DFT results

## CaMn2Ge2 [I4/mmm]
DFT-r2SCAN results
ε′(633 nm): 17
imaginary permittivity ε″ at 633 nm: 18

## PtAg [P-3m1]
DFT-HSE06 results
calculated electronic band gap: 0.00 eV

## Pd2InSe3 [P-3m1]
DFT-r2SCAN results
ε′(633 nm): 1.7
imaginary permittivity ε″ at 633 nm: 19

## Bi3(TeO6)(BO3) [P63], point defect V_B, optimal growth conditions for forming the defect
r2SCAN with HSE06 band edges results
formation energy at the VBM for charge state -3: 7.77 eV

## In3GaP2Sb2 [Cm], at 3 GPa
DFT-PBEsol results
lowest optical phonon frequency at Γ (imaginary shown as negative): 24.71 cm^-1

## RbSrPuCl6 [P-31c]
r2SCAN+U results
average net Bader charge per Rb atom: 0.90 e
average net Bader charge per Sr atom: 1.64 e
average net Bader charge per Pu atom: 2.07 e
average net Bader charge per Cl atom: -0.77 e

## Y4Al2O9 [P21/c], interstitial Al
r2SCAN with HSE06 band edges results
remark: further charges may be stable
(3+/+) defect level above the top of the valence band: 4.27 eV
(3+/+) defect level below the bottom of the conduction band: 1.76 eV

## FeIrO5 [P-1]
r2SCAN+U results
calculated electronic band gap: 0.00 eV

## La2AgP2O [C2/m]
EV93 results
calculated electronic band gap: 0.35 eV

## Ti2ZnGe [P4/mmm]
HSEsol results
lowest optical phonon frequency at Γ (imaginary shown as negative): 173.2 cm^-1

## BaFeF4 [Cmc21]
PBEsol+U results
elastic stiffness C44: 19.5 GPa
elastic stiffness C55: 27.7 GPa
elastic stiffness C66: 24.4 GPa

## AgW(PO4)2 [C2/m]
r2SCAN+U results
me* along b: 1.2 m_0
conduction-band effective mass at 2° from the a axis: 3.2 m_0
electron mass 2° off the ab-plane normal: 17 m_0

## strontium yttrium oxide (SrY2O4) [Fd-3m], point defect Y_Sr
r2SCAN with HSE06 band edges results
remark: further charges may be stable
number of unpaired electrons per defect of charge +1: 0.00
number of unpaired electrons per defect of charge 0: 1

## Ca3Sn [Pm-3m]
DFT-PBEsol results
shear modulus: 28 GPa
elastic modulus: 66 GPa

## Si4BC4P [R3m], (0001) slab
DFT-r2SCAN results
remark: may be polar
γ_surf: 3.17 J/m^2

## stannite-type Cu2HgSnS4, point defect H_i
a hydrogen-like model (on r2SCAN's band mass) results
remark: a hydrogen-like estimate
position of the defect's donor level below E_CBM: 0.00 eV
deepest defect energy level (above the VBM or below the CBM, whichever is closer): 0.00 eV

## Zr3Se [P42/n]
DFT-r2SCAN results
first-neighbor distance r(Zr–Se): 2.74 Å

## BaYMg2 [P4/mmm]
DFT-r2SCAN results
ε′(633 nm): -2.8
imaginary permittivity ε″ at 633 nm: 11

## HoTmO2(CN2) [P3m1]
DFT-r2SCAN results
mean atomic volume: 13.4 A^3/atom

## Li3RuH7 [P42/mnm]
r2SCAN shifted to the HSE06 gap results
no(589 nm): 2.02
index of refraction along c at a wavelength of 589 nm: 2.08

## TaNiAs2 [Pnma]
DFT-r2SCAN results
formation energy from the elements: -0.30 eV/atom

## Hf2B3 [Cmcm]
DFT-r2SCAN results
absorptive part of the interband relative permittivity at 0.5 eV: 20
absorptive part of the interband relative permittivity at 0.75 eV: 24
absorptive part of the interband relative permittivity at 1 eV: 26
absorptive part of the interband relative permittivity at 1.25 eV: 24
absorptive part of the interband relative permittivity at 1.5 eV: 18
absorptive part of the interband relative permittivity at 2 eV: 16

## Sr2YPt4Ga3 [P-4m2]
DFT-r2SCAN results
plasma frequency: 3.76 eV
root-mean-square Fermi velocity: 4.59 ×10⁵ m/s
ρλ: 17.0 ×10⁻¹⁶ Ω m²
minimum plasma energy ħω_p: 2.43 eV
maximum plasma energy ħω_p: 4.27 eV
ρ0λ along the best axis: 13.4 ×10⁻¹⁶ Ω m²

## SrCaMgAsSb [Cmc21]
DFT-PBEsol results
lowest optical phonon frequency at Γ (imaginary shown as negative): 56.20 cm^-1